First-principles data

| Crystal | Space group | Case | Method | MLIP-BTE fraction of phonon thermal conductivity arising from intermode tunneling at 300 K [%] | Γ<sub>4ph</sub>/Γ<sub>total</sub> of heat-carrying modes (300 K, BTE, ML potential) [%] | Phonon mean-free-path at a normalised accumulated thermal conductivity of 0.5 at 300 K (Peierls–Boltzmann equation, ML interatomic potential) [nm] | Lattice contribution to the a-axis thermal conductivity at 300 K (MLFF + BTE) [W m⁻¹ K⁻¹] | Lattice thermal conductivity κ<sub>b</sub> at 300 K from BTE calculations with an ML potential [W m⁻¹ K⁻¹] | c-axis phonon thermal conductivity κ<sub>ph</sub> at T = 300 K (Boltzmann transport equation, MLFF) [W m⁻¹ K⁻¹] |
|---|---|---|---|---|---|---|---|---|---|
| MgAl<sub>2</sub>Te<sub>4</sub> | P-3m1 | temperature: 300 | Boltzmann equation in PET-OMAD, on a structure that the potential relaxed and DFT didn't | 1.58 | 9.4 | 31.7 | 5.87 | 5.87 | 0.57 |
| Ho<sub>3</sub>TaO<sub>7</sub> | P2<sub>1</sub>/c | temperature: 300 | Boltzmann equation in PET-OMat, on a structure that the potential relaxed and DFT didn't | 28.84 | 4.2 | 7.0 | 1.41 | 1.70 | 2.58 |
| LaMgIO6 | P6322 | temperature: 300 | Boltzmann equation in PET-MAD, on a structure that the potential relaxed and DFT didn't | 4.28 | 6.0 | 30.7 | 5.92 | 5.92 | 5.66 |
| ZnBeSe<sub>2</sub> | I-42d | temperature: 300 | Boltzmann equation in PET-MAD, on a structure that the potential relaxed and DFT didn't | 0.87 | 7.9 | 165.1 | 18.72 | 18.72 | 17.67 |
| KSr<sub>10</sub>GeSb<sub>9</sub> | Iba2 | temperature: 300 | Boltzmann equation in PET-MAD, on a structure that the potential relaxed and DFT didn't | 47.38 | 9.7 | 13.2 | 0.42 | 0.40 | 0.41 |
| ordered Ga<sub>0.5</sub>Al<sub>0.5</sub>F<sub>3</sub> | R-3 | temperature: 300 | Boltzmann equation in PET-MAD, on a structure that the potential relaxed and DFT didn't | 3.34 | 5.7 | 21.5 | 10.32 | 10.32 | 14.15 |
| MgGeO<sub>3</sub> (magnesium metagermanate) | P2<sub>1</sub>/c | temperature: 300 | Boltzmann equation in PET-MAD, on a structure that the potential relaxed and DFT didn't | 8.00 | 3.7 | 55.8 | 8.29 | 6.29 | 9.92 |